Calculated properties

TiSe3 (titanium triselenide) (space group P21/m) | GFN1-xTB (tight binding) (remark: doubtful) | unit cell volume: 149.1 Å³ | number of atoms in the cell: 8